{"formula": "ZrU2Rb2Se6", "sg": "C2/m", "xc": "HSE06", "calculated Eg^dir [eV]": 0.51}
{"formula": "AuY4PTe2", "sg": "P2/m", "xc": "r²SCAN+rVV10", "reflectivity at 450 nm [%]": 32, "reflectivity at 550 nm [%]": 24, "reflectivity at 633 nm [%]": 22, "reflectivity at 650 nm [%]": 23}
{"formula": "Ti2InN", "sg": "P63/mmc", "xc": "PBEsol+DMFT", "largest lasting magnetic moment of any d shell in the paramagnetic regime [μB]": 0.135, "largest instantaneous d-electron local moment [μB]": 1.562, "quasiparticle mass enhancement 1/Z": 1.212}
{"formula": "orthorhombic NbB(010) on top of cubic MgO(100)", "xc": "r²SCAN+rVV10", "remark": "this method failed a lab check: work of separation", "work of separation [J/m²]": 1.03}
{"formula": "InB3N2Sb2", "sg": "P-4m2", "xc": "PET-MAD-S 1.6 (machine-learned potential)", "lowest zone-center optical phonon frequency (negative if imaginary) [cm⁻¹]": -504.3}
{"formula": "Rb2LiMnBr6", "sg": "P-3m1", "xc": "HSE06", "calculated band gap in one spin channel [eV]": 4.47}
{"formula": "ScLuO4", "sg": "Cm", "xc": "SevenNet-0 (machine-learned potential)", "volume per atom [Å^3/atom]": 11.5}
{"formula": "V4KO10", "sg": "Cmcm", "xc": "MS2", "heat of formation [eV/atom]": -2.42}